With r2SCAN, we obtain for Au5Cu3 (I4mm) (remark: doubtful: two programs disagree under PBEsol) a cell volume V of 245.9 Å³ and a number of formula units Z of 2.
Calculations on ScAlO3 (R-3) with r2SCAN yield a cell volume V (hexagonal axes) of 300.9 Å³ and a number of formula units Z of 6.
Calculations on YBi2 (Cmcm) with PBEsol yield a unit cell volume (12 atoms) of 341.6 Å³ and a volume per atom of 28.47 Å³.
Calculations on MgBeSi2AsP3 (P1) with HSE06 yield a cell volume V (8 atoms) of 153.5 Å³.
Calculations on Li5ZrNAs2 (P4/mmm) with PBEsol yield a unit-cell volume (9 atoms) of 134.2 Å³.
Calculations on HfGeVN4 (P4122) with r2SCAN yield a unit-cell volume (Z = 4) of 307.7 Å³ and a volume per atom of 10.99 Å³.
Calculations on Na2CN2 (C2/m) with r2SCAN yield a unit cell volume of 126.9 Å³, a number of atoms in the cell of 10 and a volume per atom of 12.69 Å³.
With rev-vdW-DF2, we obtain for α-SnSe (Pnma) a unit cell volume of 218.4 Å³ and a number of formula units Z of 4.
With r2SCAN+rVV10, we obtain for RbBiSnSe3 (R3m) a volume of the unit cell (hexagonal axes, 18 atoms) of 546.5 Å³.
With HSE06, we obtain for LiCa4Ga3N6 (Im-3m) a cell volume V (28 atoms) of 451.5 Å³.
Calculations on C22H32N4O4 (P-1) with r2SCAN+rVV10 yield a volume of the unit cell (Z = 1) of 518.3 Å³.
With vdW-DF2, we obtain for CeRhIn5 (P4/mmm) a cell volume (Z = 1) of 189.3 Å³ and a volume per atom of 27.05 Å³.
Calculations on 1T-PtS2 with PBEsol yield a cell volume of 52.68 Å³ and a number of atoms in the cell of 3.
Calculations on MoW3O6 (R3) with r2SCAN yield a unit cell volume (hexagonal axes) of 318.9 Å³, a number of formula units Z of 3 and a volume per atom of 10.63 Å³.
With r2SCAN+D4, we obtain for UXeF9 (P-1) a unit-cell volume (11 atoms) of 174.8 Å³.
With mBEEF, we obtain for BaNiO3 (P63mc) a volume of the unit cell of 135.2 Å³ and a number of formula units Z of 2.
With r2SCAN, we obtain for SrCeO3 (P3m1) a conventional cell volume of 76.84 Å³ and a number of formula units Z of 1.
With SevenNet-0 (machine-learned potential), we obtain for Zn5Se2Te3 (Cm) a unit cell volume of 541.8 Å³ and a number of formula units Z of 2.
Calculations on Cu5Al9TiS20 (Cm) with r2SCAN yield a cell volume of 2437 Å³ and a number of atoms in the cell of 140.
With LDA, we obtain for Al2Y (I4/mmm) a cell volume of 120.2 Å³ and a number of atoms in the cell of 6.
Calculations on Mg3Rh2PtIn3 (P-62m) with r2SCAN yield a unit cell volume of 159.1 Å³, a number of formula units Z of 1 and a volume per atom of 17.68 Å³.
With EAM (force field), we obtain for Co4NiCu2 (R-3m) a conventional cell volume (hexagonal axes, 21 atoms) of 237.1 Å³.
With r2SCAN+rVV10, we obtain for Cu16Mg7Sn8ReTe32 (I-42m) a conventional cell volume (128 atoms) of 3758 Å³ and a volume per atom of 29.36 Å³.
With AM05, we obtain for Pb2SnS2Te (Imm2) a unit cell volume (Z = 2) of 340.7 Å³ and a volume per atom of 28.39 Å³.
Calculations on La2ZnGa (Pmm2) with PET-MAD-S 1.6 (machine-learned potential) yield a unit cell volume of 100.8 Å³ and a number of atoms in the cell of 4.
With PBEsol, we obtain for Ti2SnN (R3m) a unit cell volume (hexagonal axes, Z = 3) of 167.8 Å³.
With r2SCAN+rVV10, we obtain for MgAl2Se2S2 (R-3m) a volume of the conventional unit cell (hexagonal axes, Z = 3) of 413.3 Å³.
Calculations on CaS2 (I4/mcm) with PBEsol yield a volume of the unit cell of 241.7 Å³, a number of formula units Z of 4 and a volume per atom of 20.14 Å³.
With PBEsol, we obtain for ThB12 (Fm-3m) a volume of the conventional unit cell of 432.1 Å³ and a number of formula units Z of 4.
With r2SCAN+U+rVV10, we obtain for PbCo2Cl6 (C2/m) a cell volume V (Z = 2) of 494.5 Å³.
Calculations on CuScGaPN4 (I-4) with r2SCAN yield a unit cell volume of 178.4 Å³ and a number of atoms in the cell of 16.
With rev-vdW-DF2, we obtain for ZrTi3Se12 (Cm) a unit-cell volume of 702.2 Å³ and a number of atoms in the cell of 32.